Simulation summary

| Crystal | Symmetry | Theory | Remark | Result |
|---|---|---|---|---|
| silver indium telluride (AgInTe2) | R3m, No. 160 | r2SCAN+rVV10 | - | volume of the unit cell (hexagonal axes) 402.8 Å³; number of atoms in the cell 12; volume per atom 33.57 Å³ |
| HfMoMn4 | F-43m | DFT (PBEsol) | - | unit-cell volume 305.3 Å³; number of atoms in the cell 24; volume per atom 12.72 Å³ |
| GaMgRu | Cmcm, No. 63 | HSEsol | - | volume of the conventional unit cell 183.2 Å³; number of atoms in the cell 12 |
| rock-salt BaO | Fm-3m | DFT (PBE) | - | unit-cell volume 173.0 Å³; number of formula units Z 4 |
| cadmium sulphide (CdS) | P3221, No. 154 | rev-vdW-DF2 | - | unit cell volume 132.2 Å³; number of formula units Z 3 |
| BrLiOPb | P4/nmm, No. 129 | HSE06+D3 | - | cell volume V 164.6 Å³; number of atoms in the cell 8 |
| SnI2 | Pmmn | rev-vdW-DF2 | - | unit cell volume (6 atoms) 248.8 Å³ |
| LaLiS2 | R-3m, No. 166 | r2SCAN meta-GGA | - | cell volume (hexagonal axes, Z = 3) 279.0 Å³ |
| BiRb4Se8Sm3 | R-3m, No. 166 | r2SCAN+rVV10 | - | cell volume V (hexagonal axes) 1507 Å³; number of formula units Z 3 |
| AgAu6Nb | C2/m, No. 12 | DFT (PBEsol) | - | cell volume V 270.6 Å³; number of formula units Z 2 |
| Ba2SnAs4 | I-42d | r2SCAN meta-GGA | - | conventional cell volume 905.0 Å³; number of formula units Z 4 |
| zirconium tungstate (ZrW2O8) | P-3m1, No. 164 | rVV10 | - | unit cell volume (Z = 1) 176.8 Å³ |
| L12 zirconium trialuminide | - | r2SCAN meta-GGA | - | volume of the conventional unit cell (Z = 1) 68.20 Å³; volume per atom 17.05 Å³ |
| AgCuHgI4 | P222, No. 16 | DFT (PBE) | - | unit cell volume (Z = 1) 263.4 Å³ |
| CuMnZr8 | P-3m1, No. 164 | r2SCAN meta-GGA | - | volume of the conventional unit cell 219.9 Å³; number of formula units Z 1 |
| Ca4GeTe4S | I4 | r2SCAN meta-GGA | - | unit cell volume 607.1 Å³; number of formula units Z 2; volume per atom 30.36 Å³ |
| InGaAl2N4 | I-42m | DFT (PBEsol) | - | volume of the conventional unit cell (16 atoms) 188.8 Å³ |
| Ga2GeTe4 | R-3m, No. 166 | r2SCAN+rVV10 | - | unit cell volume (hexagonal axes) 568.0 Å³; number of atoms in the cell 21 |
| Au4Sc3Zn | P4/mmm, No. 123 | r2SCAN meta-GGA | - | volume of the conventional unit cell 147.5 Å³; number of formula units Z 1 |
| sodium molybdate (Na2MoO4) | Cmcm, No. 63 | r2SCAN meta-GGA | - | volume of the conventional unit cell 415.8 Å³; number of atoms in the cell 28 |
| EuSn3 | Pm-3m, No. 221 | DFT (PBEsol) | not the ground state | cell volume 102.7 Å³; number of formula units Z 1 |
| CsLi2O4TiTl | P1, No. 1 | r2SCAN+rVV10 | - | unit cell volume 292.9 Å³; number of formula units Z 2; volume per atom 16.27 Å³ |
| Ge3NaPt | I4mm, No. 107 | DFT (PBEsol) | - | conventional cell volume 196.5 Å³; number of formula units Z 2; volume per atom 19.65 Å³ |
| HgPuRbS3 | Cmcm, No. 63 | r2SCAN+rVV10 | - | volume of the conventional unit cell (24 atoms) 656.4 Å³; volume per atom 27.35 Å³ |